Formula & Symmetry & Case & lab value & Theory & Remark & Result \\
\hline
ilmenite sodium antimonate & #148 & - & band gap = 3.6 eV (ilmenite) & hybrid DFT (HSE06) & - & computed minimum direct energy gap 4.58 eV; computed band gap with SOC 4.42 eV \\
CaTe$_3$O$_8$ & #15 & - & density = 5.699 g/cm³ (carlfriesite, calculated from cell, X-ray) & DFT (r2SCAN) & - & modulus of elasticity in shear 45.9 GPa; modulus of elasticity 112 GPa; Poisson's ratio σ 0.22; D$_{calc}$ 5.65 g/cm^3; B 58.6 GPa; Ranganathan–Ostoja-Starzewski anisotropy index 1.2 \\
a-As$_{28}$Se$_{72}$ & - & - & - & r2SCAN with HSE06's shift & a learned potential made the glass; this method failed a lab check: Tauc gap, between like materials & computed Tauc gap energy E$_T$ 1.51 eV \\
Sn$_2$GaK$_5$ & #11 & - & - & r2SCAN shifted to the HSE06 gap & - & computed excess of the optical onset over the energy gap 0.32 eV; direct absorption onset at α = 10 μm⁻¹ 1.20 eV; α at 589 nm (direct transitions only) 39 per μm; limiting efficiency of a 0.5-micrometre-thick solar cell based on the direct absorption spectrum 10.8 % \\
V(110) in contact with Ti-terminated Ti$_2$SnC(0001) & - & - & - & r2SCAN+rVV10 & - & interfacial work of separation 4.50 J/m2; min(W$_{sep}$, 2γ_metal) 4.50 J/m2; contact angle (CA) 57 degrees; interface spacing 2.41 Å \\
Pd$_5$HfSi & #123 & - & - & DFT (r2SCAN) & - & elastic tensor component C$_{11}$ 258 GPa; elastic tensor component C$_{12}$ 167 GPa; elastic tensor component C$_{13}$ 139 GPa; elastic tensor component C$_{33}$ 290 GPa; elastic tensor component C$_{44}$ 72.0 GPa; elastic tensor component C$_{66}$ 98.3 GPa \\
AlTbTeO$_6$ & #149 & - & - & DFT (r2SCAN) & - & 5d orbital population per Tb atom (occupied states) 1.1; VBM-referenced center of mass of the occupied Tb 5d partial DOS -2.68 eV; 3p orbital population per Al atom (occupied states) 0.6; VBM-referenced center of mass of the occupied Al 3p partial DOS -3.38 eV; 5s orbital population per Te atom (occupied states) 0.7; VBM-referenced center of mass of the occupied Te 5s partial DOS -8.82 eV \\
Cu5NbO4 & P-1 & - & - & DFT (r2SCAN) & - & ΔE$_f$ -1.2 eV/atom \\
MoRu3P2 & Pmc21 & - & - & DFT (r2SCAN) & - & ΔE$_f$ -0.5 eV/atom \\
PuMn$_2$RbBr$_8$ & #147 & - & - & r2SCAN+U+rVV10 shifted to the HSE06 gap & - & direct absorption onset at α = 1 μm⁻¹ 4.40 eV; computed excess of the optical onset over the energy gap 1.19 eV; direct absorption onset at α = 10 μm⁻¹ 5.55 eV; α at 589 nm (direct transitions only) 0.00 per μm; limiting efficiency of a 0.5-micrometre-thick solar cell based on the direct absorption spectrum 0.2 % \\
Au$_4$Sc & #87 & - & - & DFT (r2SCAN) & - & elastic modulus C$_{33}$ 185.7 GPa; elastic modulus C$_{44}$ 65.15 GPa; Hill-averaged Poisson ratio 0.358; speed of sound (longitudinal, polycrystalline) 3.611 km s⁻¹; shear sound speed (polycrystalline) 1.697 km s⁻¹; Debye temperature Θ$_D$ from the average sound velocity 218.1 K \\
PtNi$_3$ & #139 & - & - & DFT (r2SCAN) & - & mean imaginary part of the interband dielectric function from 800 to 2500 nm 46 \\
Li$_2$Cs$_2$GeO$_4$ & #2 & free carriers (electrons) & - & r2SCAN + spin-orbit coupling & - & Seebeck coefficient at 600 K and a carrier concentration of 1e+18 cm⁻³ -475 μV K⁻¹; Seebeck coefficient at 600 K and a carrier concentration of 1e+19 cm⁻³ -280 μV K⁻¹; Seebeck coefficient at 600 K and a carrier concentration of 1e+20 cm⁻³ -112 μV K⁻¹ \\
NbScN$_2$ & #194 & - & - & DFT (r2SCAN) & - & nearest-neighbour bond length d(Sc–N) 2.20 Å; nearest-neighbour bond length d(Nb–N) 2.22 Å \\
Zr$_5$Si$_3$(10-10) (P6$_3$/mcm)/La$_2$Hf$_2$O$_7$(110) (Fd-3m) & - & - & - & r2SCAN+rVV10 & this method failed a lab check: work of separation & interfacial work of separation 1.53 J/m2 \\
LaFeAl4Ge2 & R-3m & - & - & DFT (LDA) & doubtful: it includes the strain energy of another functional's geometry & ΔE$_f$ -0.4 eV/atom \\
SnLa$_2$I$_8$ & #12 & - & - & r2SCAN+rVV10 & - & mean net atomic charge of La from Bader analysis 1.87 e; mean net atomic charge of Sn from Bader analysis 0.97 e; mean net atomic charge of I from Bader analysis -0.59 e \\
RuZn$_3$ on top of diamond(001) & - & - & - & DFT (r2SCAN) & - & interface energy E$_{int}$ 3.95 J/m2 \\
ordered Ba$_{0.25}$Ca$_{0.75}$Se & #123 & at 8 GPa & - & SG4 & - & V/N 25 Å^3/atom \\
Ru$_2$MgY$_2$ & #15 & - & - & DFT (r2SCAN) & - & DOS at E$_F$ 0.66 per eV per atom \\
Ag2Te & Pmmn & - & - & DFT (r2SCAN) & - & DOS at E$_F$ 0.006 per eV per atom \\
ZnMgSi$_2$Sb$_4$ & #82 & - & - & phonons at Γ and the response to a field (r2SCAN) & - & total (electronic + ionic) dielectric constant passed to AMSET 14.0; effective phonon energy for polar optical scattering 29 meV \\
Al$_3$Au$_2$Sr & #191 & - & - & SevenNet-l3i5 (machine-learned potential) & - & V/N 21 Å^3/atom \\
NpGaK$_2$O$_6$ & #225 & - & - & hybrid DFT (HSE06) & - & computed minimum direct energy gap 2.69 eV; computed band gap with SOC 2.31 eV; computed min. direct gap (incl. SOC) 2.33 eV \\